Computed values

With r2SCAN, we obtain for Ag alloyed with Si (T = 600 K) an intergranular segregation free energy of -0.512 eV, a grain boundary segregation energy for the lowest-energy site of -0.651 eV and an excess volume per solute atom of -2.76 Å³.

With r2SCAN, we obtain for Ni alloyed with F (T = 700 K) an intergranular segregation free energy of -1.431 eV, a grain boundary segregation energy for the lowest-energy site of -1.416 eV and an excess volume per solute atom of 3.301 Å³.

Calculations on Cu alloyed with Co (T = 750 K) with r2SCAN yield an intergranular segregation free energy of -0.084 eV, a grain boundary segregation energy for the lowest-energy site of -0.074 eV and an excess volume per solute atom of 0.419 Å³.